PBEsol+U run on AuCrS₂ (R-3m) finished: electronic part of the relative permittivity (ε_el) = 10.7, ionic contribution to the dielectric constant = 0.72, refr. index = 3.27, refractive index anisotropy (Δn) = 0.226, reflectivity below the band gap = 0.283, α_el = 13.8 Å³ per formula unit
HSE06 run on CaIn₂P₂ (R-3m) finished: electronic part of the relative permittivity (ε_el) = 9.70, refr. index = 3.12, refractive index anisotropy (Δn) = 0.117, reflectivity below the band gap = 0.264, α_el = 21.8 Å³ per formula unit